Computed values

With DFT (PBEsol), we obtain for a Ni1 P1 Rh1(100) slab (P4/nmm, tetragonal) (8.7 Å thick) a γ_surf of 2.02 J/m2. With DFT-LDA, we obtain for the (001) surface of KInS (Cmcm) (6.0 Å film) (remark: doubtful: it includes the strain energy of another functional's geometry) a γ_surf of 0.33 J/m2. Calculations on a F5 Li1 Si1(102̄) slab (P1̄, triclinic) with r²SCAN+rVV10 yield a γ_surf of 0.50 J/m2. With r2SCAN meta-GGA, we obtain for the (11-20) surface of LaPd6As4 (P-6m2) (remark: perhaps lowered by a distortion) a γ_surf of 0.82 J/m2. Calculations on a Ba8 O22 V7(001) slab (C2/m, monoclinic) (top layer Ba, then O) with r²SCAN+U (remark: The ionisation energy lies outside the usual range, so it may be wrong) yield a γ_surf of 0.54 J/m2. Calculations on an Al2 Cu5 Ga1(100) slab (I4/mmm, tetragonal) (10.5 Å thick) with HSE06 hybrid DFT (remark: doubtful: it includes the strain energy of another functional's geometry) yield a γ_surf of 1.08 J/m2. With r2SCAN meta-GGA, we obtain for an Al1 Hf2 Ir2 Li1 Mg1 Sn1(011̄8) slab (R3m, rhombohedral) (remark: may be polar) a γ_surf of 1.73 J/m2. With WC, we obtain for a potassium dioxodithiomolybdate(001) slab (C2/c, monoclinic) (4.1 Å thick) (remark: doubtful: it includes the strain energy of another functional's geometry) a γ_surf of 0.16 J/m2.